Task: estimate the r2SCAN+rVV10 result for a cubic ScPtSb(100)/cubic KBr(100) junction, coincidence cell 2.
Answer: ideal work of separation 0.619 J/m2, minimum interfacial distance 3.12 Å and interfacial dipole 2.29 eV

Task: estimate the r2SCAN shifted to the HSE06 gap result for YBe<sub>2</sub>B<sub>4</sub>O<sub>8</sub>(BO<sub>3</sub>) (space group Pna2<sub>1</sub>).
Answer: direct absorption onset at α = 1 μm⁻¹ 7.70 eV, calculated offset of the absorption onset above the band gap 0.45 eV, direct absorption onset at α = 10 μm⁻¹ 8.48 eV, direct absorption coefficient at 589 nm 0.00 per μm and theoretical maximum power conversion efficiency of a 0.5 μm thick solar cell from direct absorption 0.0 %

Q: What does DFT (r2SCAN) give for Ni<sub>2</sub>CuAl<sub>3</sub> (space group P-3m1)?
A: The lowest optical phonon frequency at Γ (imaginary shown as negative) is 126.8 cm^-1.

Task: estimate the DFT (r2SCAN) result for Be2C (space group Fm-3m).
Answer: net spin moment 0.00 μB/atom

Q: What does MACE-MPA-0 (machine-learned potential) give for ZrPd<sub>3</sub>Si<sub>5</sub> (space group Imm2)?
A: The lowest optical phonon frequency at Γ (imaginary shown as negative) is 42.52 cm^-1.

Task: estimate the DFT (r2SCAN) result for SrIr<sub>3</sub>Si<sub>2</sub> (space group P6/mmm).
Answer: incompressibility 190 GPa

Q: What does hybrid DFT (HSE06) give for half-Heusler TiRhSb?
A: The calculated minimum direct band gap is 2.38 eV.

Q: What does DFT (r2SCAN) give for Sr<sub>3</sub>PbO<sub>4</sub> (space group Amm2) (remark: doubtful: it includes the strain energy of another functional's geometry)?
A: The formation energy is -2.58 eV/atom.

Task: estimate the DFT-PBEsol result for InGa<sub>2</sub>AsSb<sub>2</sub> (space group P3m1).
Answer: mean atomic volume 28.6 A^3/atom

Q: What does r2SCAN+rVV10 give for Rb<sub>6</sub>GaAs<sub>3</sub> (space group P2<sub>1</sub>/m)?
A: The E above hull is 0.0 meV atom⁻¹, the cohesive energy of the solid is 2.28 eV/atom and the crystal density is 3.98 g/cc.

Task: estimate the r2SCAN+SOC result for CoTiTe<sub>2</sub> (space group Cmce).
Answer: Co orbital moment for magnetization along the b axis 0.061 Bohr magnetons, Ti orbital moment for magnetization along the b axis -0.002 Bohr magnetons, m<sub>orb</sub>(Co) for M ∥ c 0.046 Bohr magnetons and m<sub>orb</sub>(Ti) for M ∥ c -0.003 Bohr magnetons

Q: What does r2SCAN with HSE06 band edges give for Vac<sub>Al</sub> in 2H delafossite AgAlO<sub>2</sub> (remark: further charges may be stable)?
A: The no. of unpaired e⁻ (charge -2) is 1 and the no. of unpaired e⁻ (charge -3) is 0.00.